Calculations on monoclinic potassium dibromotetranitroplatinate(IV) (P2_1/c) with DFT (r2SCAN) yield a mean phonon frequency (K) of 108 cm-1, a mean phonon frequency (Pt) of 161 cm-1, a mean phonon frequency (N) of 830 cm-1, a mean phonon frequency (Br) of 118 cm-1 and a mean phonon frequency (O) of 456 cm-1.
With MACE-MPA-0 (machine-learned potential), we obtain for rhombohedral BaSrPtSi (R3m) a bulk modulus of 20 GPa.
With r2SCAN+rVV10, we obtain for monoclinic Cs3AsCl6 (P2_1/c) a mean Bader charge (Cs) of 0.87 e, a mean Bader charge (As) of 1.38 e and a mean Bader charge (Cl) of -0.67 e.
With DFT (r2SCAN), we obtain for a (010) slab of Mn2Rh3Ge (about 13 Å thick, orientation given in the ordered crystal's axes, with chromium in place of the outermost manganese) a density of states within about 0.2 eV of the Fermi level of 0.620 states/eV per atom, a spin polarisation near the Fermi level of 54.24 % and a largest spin moment on one atom of 3.988 μB.
With r2SCAN+rVV10 shifted to the HSE06 gap, we obtain for orthorhombic Cs2Ag2HfTe4 (C222) a refractive index at 589 nm (along a) of 2.72, a refractive index at 589 nm (along b) of 2.69 and a refractive index at 589 nm (along c) of 2.70.
With r2SCAN+rVV10, we obtain for C15H15BrN4 (P21/m) a mean Bader charge (C) of 0.31 e, a mean Bader charge (H) of 0.10 e, a mean Bader charge (N) of -1.33 e and a mean Bader charge (Br) of -0.77 e.
Calculations on spinel Lu2MgS4 with DFT (r2SCAN) yield a mean on site force constant (Lu) of 149 N/m, a mean on site force constant (Mg) of 90 N/m and a mean on site force constant (S) of 119 N/m.
With DFT (r2SCAN), we obtain for rhombohedral CaAs2O6 (R3) a volume of 12.3 Å³ per atom.
Calculations on the (101) surface of YCu2 (Imma) (ending in 2 Cu over Y) with DFT (r2SCAN) yield a tensile surface stress averaged over directions of -0.1 N/m.
With r2SCAN+rVV10, we obtain for rhombohedral gallium(II) sulfide (R3m) a switching barrier upper bound of 321 meV/atom, a polar well depth upper bound of 5.4 meV/atom and a non-polar reference's energy above the crystal of 5.4 meV/atom.
With DFT (r2SCAN), we obtain for monoclinic Cs2RbSn2F7 (C2/m) an energy of formation of -2.67 eV per atom.
Calculations on TiMo7 (Cmmm) (-3% biaxial strain in the (100) plane, other dimensions held) with EAM (force field) yield an energy relative to the unstrained cell of 51.66 meV/atom and a mean in-plane stress, positive in tension of -18.59 GPa.
With Meep, on r2SCAN+rVV10, we obtain for orthorhombic Y3CBi (Cmmm) a wire-grid extinction ratio at 193 nm of 14.2 dB and a wire-grid transmittance at 193 nm of 26 %.
Calculations on Y2PtGe6 (Amm2) with DFT (r2SCAN) yield a permittivity at 633 nm (ε1) of -1.0 and a permittivity at 633 nm (ε2) of 22.
With r2SCAN+rVV10, we obtain for monoclinic C5H13N3O5 (P2_1) a mean electron mass of 8.40 electron masses.
Calculations on rhombohedral Rb3K3PuI8 (R-3m) with r2SCAN+U yield a quadrupole coupling size (K) of 0.645 MHz and a highest NQR line (K) of 0.338 MHz.